First-principles data

formula & symmetry & case & theory & result \\
\hline
(1 1 3)-oriented Ag2 Cd1 Se2 Si1 Te2 surface & Fmm2 & outermost layer Te, subsurface Si, from the bulk band edges & HSE06 & conduction band minimum below the vacuum level 4.4 eV \\
pyrite-type MgTe2 & Pa-3 & temperature: 300, mass of: Mg, mass: 101.0 & Boltzmann equation in r2SCAN, with Mg's mass set to 101 & Tr(κ_ph)/3 at T = 300 K from the phonon Boltzmann equation at the r2SCAN level, with one atomic species assigned a different mass 2.17 W m-1 K-1; largest eigenvalue of κ_lat (r2SCAN, phonon BTE, T = 300 K, one element's mass altered) 2.17 W m-1 K-1; smallest principal component of the lattice thermal conductivity tensor at 300 K from the Boltzmann transport equation with r²SCAN and a modified mass for one element 2.17 W m-1 K-1; ratio of maximum to minimum directional lattice thermal conductivity at 300 K from the Boltzmann transport equation with r2SCAN and an altered atomic mass for one element 1.00; mean phonon thermal conductivity of the isotopically pure crystal at 300 K from the Boltzmann transport equation in r2SCAN, with the mass of one element altered 2.21 W m-1 K-1; mean relative phonon linewidth at 300 K (BTE, r2SCAN, one element's mass changed) 1.80 % \\